| Crystal | Symmetry | Case | Method | Remark | Result |
|---|---|---|---|---|---|
| Sn2NaRbBr6 | R3, rhombohedral | - | r²SCAN+rVV10 | - | electron density of states mass 1.9 m_e; effective density of conduction states at 300 K 6.7e+19 per cm³; distance to the next conduction band 0.00 eV; hole mass 0.33 m_e; hole density of states mass 0.31 m_e; effective density of valence states at 300 K 4.4e+18 per cm³ |
| non-crystalline Ta0.77Y0.23O2.27 | - | - | r²SCAN+rVV10 | a learned potential made the glass | density 7.46 g/cm³ |
| spinel zinc indate | - | - | hybrid DFT (HSE06) | - | volume 12.7 Å³/atom |
| P4/nmm BiOF(001) on R-3m Bi2GeTe4(0001) | - | - | r²SCAN+rVV10 | - | work of separation 0.30 J/m²; shortest distance across 3.43 Å; interface dipole 0.17 eV |
| Mg2Si2AsP3 | C2, monoclinic | - | hybrid DFT (HSE06) | doubtful: it includes the strain energy of another functional's geometry | energy of mixing from MgSiP2 and MgSiAs2 in the I-42d structure 2.771 meV/atom |
| CoCs2I4 | Pnma, orthorhombic | - | r²SCAN+U+rVV10 and HSE06 | - | highest polar longitudinal frequency 219 cm-1 |
| CdMgSe2 | P-4m2, tetragonal | Sb atom occupying a Se lattice site, 1 out of 16 | DFT-PBEsol | - | net spin moment of the cell 1 μB; largest spin moment on one atom 0.254 μB |
| CuF3 | R-3c | - | DFT (r2SCAN) | - | highest phonon frequency 603 cm-1; highest longitudinal phonon frequency at gamma 603 cm-1; mean phonon frequency 312 cm-1; Debye temperature of the mean phonon frequency 599 K; widest phonon gap 44 cm-1; zero point energy 58.0 meV/atom |
| HgZn3SSeTe2 | Cm, monoclinic | - | hybrid DFT (HSE06) | - | mean electron effective mass 0.11 m_e |
| In3Pd2 | P-3m1, trigonal | Ni atom occupying an In lattice site (6-fold site), 1 out of 18 | DFT-PBEsol | - | density of states within about 0.4 eV of the Fermi level 0.439 states/eV per atom |
| Sn6Au3La2 | I4mm, tetragonal | - | DFT-PBEsol | - | volume 25.1 Å³/atom |
| C16H20N2OS | P-1 | - | hybrid DFT (HSE06) | - | calculated band gap 4.07 eV |
| HgPdTl2I6 | C2/m, monoclinic | - | DFT-PBEsol | - | volume 37.0 Å³/atom |
| n = 2 Ruddlesden–Popper Ti2Sr3O7 | - | - | DFT (r2SCAN) | - | nearest neighbours (Ti–O) 1.95 Å; nearest neighbours (Sr–O) 2.48 Å |
| cesium zinc trifluoride | P63/mmc, hexagonal | - | DFT (r2SCAN) | - | electron mass (in the ab plane) 0.55 m_e; electron mass (along c) 0.45 m_e |
| Ga2AsSb | P3m1, trigonal | - | PET-OMAD-S (machine-learned potential) | - | shear modulus (Hill average) 29.61 GPa; Young's modulus (Hill average) 74.63 GPa; elastic constant C11 92.17 GPa; elastic constant C12 34.30 GPa; elastic constant C13 24.43 GPa; elastic constant C33 116.9 GPa |
| arsenic dioxide | Pnma, orthorhombic | - | hybrid DFT (HSE06) | - | calculated least direct gap 5.74 eV; calculated band gap with spin-orbit coupling 5.53 eV |
| CuBC4N4 | P-43m | -2.4% biaxial strain in the (001) plane, other dimensions held | r²SCAN+D4 | - | energy relative to the unstrained cell 8.540 meV/atom; mean in-plane stress, positive in tension -3.891 GPa |
| N4H16HgBr6 | P4/mnc, tetragonal | - | r²SCAN+rVV10 | - | electrons per atom (filled shells, N 2p) 4.2; band centre from the valence band top (filled shells, N 2p) -7.92 eV; electrons per atom (filled shells, H 1s) 0.5; band centre from the valence band top (filled shells, H 1s) -7.92 eV; electrons per atom (filled shells, Hg 5d) 9.9; band centre from the valence band top (filled shells, Hg 5d) -5.53 eV |
| Zn6PtMg2 | C2/m, monoclinic | - | DFT (r2SCAN) | - | mean Bader charge (Mg) 1.59 e; mean Bader charge (Pt) -2.11 e; mean Bader charge (Zn) -0.18 e |
| Sr3GeO | Pnma | holes | r²SCAN + SOC | The undoped crystal's own electrons and holes change the coefficient by 10 μV/K or more up to 10¹⁸ per cm³ at 600 K and up to 10¹⁹ at 900 K, and the second set's often at heavier doping and lower temperature too. Those values hang on the gap, and on giving electrons and holes the same relaxation time. r2SCAN usually makes a gap too narrow. HSE06 gives these bands a gap of 0.70 eV | highest power factor over relaxation time (600 K) 18 ×10¹⁰ W/(m K² s) |
| Ba3MgRu2O9 | P63/mmc | - | DFT (r2SCAN) | - | electron density of states mass 7.9 m_e; effective density of conduction states at 300 K 5.6e+20 per cm³; distance to the next conduction band of its spin 0.00 eV; hole mass 4.2 m_e; hole density of states mass 7.2 m_e; effective density of valence states at 300 K 4.8e+20 per cm³ |
| VNi | I41/amd | - | DFT (r2SCAN) | - | formation energy -0.11 eV/atom |
| GaRu2Ca2 | Immm, orthorhombic | - | DFT (r2SCAN) | - | states at the Fermi level per eV per atom of its element (Ca 3d) 0.17; states at the Fermi level per eV per atom of its element (Ru 4d) 0.48; states at the Fermi level per eV per atom of its element (Ga 4s) 0.047; states at the Fermi level per eV per atom of its element (Ga 4p) 0.25 |
| RbH2SI | Pmma, orthorhombic | - | r²SCAN+rVV10 | - | hole mass (along c) 1.0 m_e; hole mass (along b) 1.4 m_e; hole mass (along a) 6.4 m_e |
| Sc3Ge7 | Cmmm, orthorhombic | (001) slab, ScGe4 termination above Sc2Ge3 | DFT (r2SCAN) | - | work function 4.42 eV |
| LaGa0.5Cu0.5O3 | R-3c, rhombohedral | disordered solid solution | DFT (r2SCAN) | The cell didn't keep the structure that is given, since the atoms of one kind of site moved 0.19 Å together, so its values are those of a distorted form | mean sizes of spin moments in atomic spheres (Cu) 0.85 μB; mean sizes of spin moments in atomic spheres (O) 0.06 μB |
| Cu2ZnGe0.375Sn0.625S4 | I-42m, tetragonal | disordered solid solution | hybrid DFT (HSE06) | - | calculated gap bowing 0.10 eV |
| film of rhombohedral KSmS2 (10-14) on antiperovskite Sr3BiN (110) | - | - | r²SCAN+rVV10 | - | work of separation 0.683 J/m²; shortest distance across 2.19 Å; interface dipole 0.776 eV |
| PbCu2La2 | Cmmm, orthorhombic | - | DFT (r2SCAN) | - | energy of the cheapest swap of two unlike atoms 0.95 eV |
| Ba2NiSi3 | P-62m | - | PET-OMat-S (machine-learned potential) | - | volume 24.7 Å³/atom |
| film of cubic Ir (111) on tetragonal W5Si3 (101) | - | - | r²SCAN+rVV10 | - | work of separation 5.47 J/m²; shortest distance across 2.41 Å; contact potential 0.83 eV |